First-principles data

Calculations on monoclinic Sr4O(SeO3)Se2 in Pm, monoclinic with r2SCAN yield a wavenumber of the highest-lying longitudinal polar phonon of 732 cm⁻¹.
Calculations on monoclinic Sr2ZnBiP in P21/m, monoclinic with r²SCAN and r²SCAN+rVV10 yield a wavenumber of the highest-lying longitudinal polar phonon of 386 cm⁻¹.
Calculations on tetragonal AgFe2GaTe4 in I-42m, tetragonal with r²SCAN+rVV10 and PBEsol+U yield a wavenumber of the highest-lying longitudinal polar phonon of 222 cm⁻¹.
Calculations on monoclinic SrRuO3 in P21/m, monoclinic with r²SCAN and HSE06 yield a wavenumber of the highest-lying longitudinal polar phonon of 842 cm⁻¹.
With r2SCAN, we obtain for orthorhombic PbSO3 in Pnma, orthorhombic a wavenumber of the highest-lying longitudinal polar phonon of 1011 cm⁻¹.
Calculations on BaAg2SiSe2S2 in C2 with r²SCAN and r²SCAN+rVV10 yield a wavenumber of the highest-lying longitudinal polar phonon of 534 cm⁻¹.
With r2SCAN, we obtain for monoclinic YP3O9 in P21/m, monoclinic a wavenumber of the highest-lying longitudinal polar phonon of 1342 cm⁻¹.
With r2SCAN, we obtain for SnSb4O12 in I4/mmm a wavenumber of the highest-lying longitudinal polar phonon of 892 cm⁻¹.
With r²SCAN and r²SCAN+rVV10, we obtain for K4CdP2 in R-3m a wavenumber of the highest-lying longitudinal polar phonon of 380 cm⁻¹.
Calculations on monoclinic AgFe(SeO4)2 in C2/m, monoclinic with r²SCAN+U and HSE06 yield a wavenumber of the highest-lying longitudinal polar phonon of 959 cm⁻¹.
Calculations on orthorhombic Na2S5 in Pnma, orthorhombic with r2SCAN yield a wavenumber of the highest-lying longitudinal polar phonon of 497 cm⁻¹.
With r²SCAN and HSE06, we obtain for monoclinic AgMgF4 in P21/c, monoclinic a wavenumber of the highest-lying longitudinal polar phonon of 608 cm⁻¹.